First-principles data

- Pb2SiSe4 [P2/c]: r²SCAN unit cell volume (Z = 2) 454.7 Å³, volume per atom 32.48 Å³
- Dy-Fe-Ga compound DyFe6Ga6 [Immm, no. 71]: GGA-PBE conventional cell volume 370.0 Å³, number of formula units Z 2
- AcBO3 [Pnma, no. 62]: r²SCAN unit cell volume (Z = 4) 270.8 Å³, volume per atom 13.54 Å³
- gold indium molybdenum sulfide AuInMoS4 [P-4m2, no. 115]: r2SCAN+rVV10 unit-cell volume 561.4 Å³, number of formula units Z 4, volume per atom 20.05 Å³
- erbium scandium oxide ErSc3O6 [I2_12_12_1, no. 24]: r²SCAN conventional cell volume (80 atoms) 997.6 Å³
- RhSbSe [P2_13, no. 198]: r2SCAN+rVV10 unit-cell volume (12 atoms) 238.3 Å³
- potassium lead oxide KPb4O8 [Cm, no. 8]: r²SCAN cell volume V (26 atoms) 424.6 Å³
- GaAlPBi [P1]: PET-OMat-S (machine-learned potential) unit-cell volume 427.1 Å³, number of atoms in the cell 16
- gold gallium selenide AuGaSe2 [P3m1, no. 156]: GGA-PBEsol unit cell volume (Z = 1) 100.5 Å³
- Co-Ni-Mn compound CoNiMn2 [P4/mmm, no. 123]: r²SCAN unit cell volume 47.97 Å³, number of formula units Z 1
- tin sulfide Sn3S2 [P2_1/m, no. 11]: vdW-DF-cx volume of the unit cell (10 atoms) 264.2 Å³
- TaPt2 [Cmcm]: r²SCAN cell volume V 193.4 Å³, number of atoms in the cell 12, volume per atom 16.11 Å³
- HfRhZn [Cmcm]: r2SCAN+rVV10 unit cell volume 195.5 Å³, number of formula units Z 4, volume per atom 16.29 Å³
- Tm-Pt-Ga compound Tm3Pt2Ga9 [Immm, no. 71]: r²SCAN unit cell volume 499.2 Å³, number of formula units Z 2, volume per atom 17.83 Å³
- cobalt vanadium tungsten nitride CoVWN4 [Imm2, no. 44]: r²SCAN unit cell volume 299.9 Å³, number of formula units Z 4
- Fe-Co compound FeCo2 [P-6m2, no. 187]: EAM (force field) unit-cell volume 67.28 Å³, number of atoms in the cell 6
- copper bismuth sulfide Cu3BiS4 [I-42m, no. 121]: r²SCAN cell volume (16 atoms) 323.2 Å³
- silver fluoride Ag3F8 [P-1, no. 2]: HSE unit cell volume (11 atoms) 171.4 Å³
- tetragonal double perovskite Sr2CaWO6: HSE unit-cell volume 276.2 Å³, number of atoms in the cell 20
- BaCdInBi2 [R-3m]: r²SCAN unit cell volume (hexagonal axes) 1096 Å³, number of atoms in the cell 30, volume per atom 36.53 Å³
- Cd2Zn2STeSe2 [Amm2]: Stillinger-Weber (force field) unit-cell volume 413.5 Å³, number of atoms in the cell 16
- ScHOSe [P2_1/m, no. 11]: GGA-PBEsol volume of the unit cell 111.5 Å³, number of formula units Z 2
- MgZr3Zn4 [I4/mmm]: r²SCAN cell volume 286.2 Å³, number of formula units Z 2, volume per atom 17.89 Å³
- Mg8Sn3Si [Pm-3m]: PET-OMAD-S (machine-learned potential) unit cell volume 292.4 Å³, number of formula units Z 1, volume per atom 24.37 Å³
- scandium hafnium oxide ScHfO [P4/nmm, no. 129]: GGA-PBEsol unit cell volume (6 atoms) 87.03 Å³
- Zn7Be24SnTe32 [P-43m]: r2SCANh unit cell volume (Z = 1) 1564 Å³
- TaO(AsO4) [Pnma, no. 62]: HSE unit cell volume 441.0 Å³, number of formula units Z 4
- VS [Pnma]: PET-OMat-S (machine-learned potential) unit cell volume (Z = 4) 108.6 Å³
- Ba-Ni compound Ba3Ni2 [P-6m2, no. 187]: r²SCAN unit cell volume 192.7 Å³, number of atoms in the cell 5
- Mg-Ag-Au compound Mg4AgAu [C2/m, no. 12]: r²SCAN unit-cell volume (Z = 2) 227.5 Å³
- actinium hafnium selenide Ac2HfSe5 [Pnma, no. 62]: r²SCAN unit-cell volume 852.2 Å³, number of atoms in the cell 32
- molybdenum indium gallium oxide Mo2InGaO8 [Imm2, no. 44]: r²SCAN cell volume V 272.4 Å³, number of formula units Z 2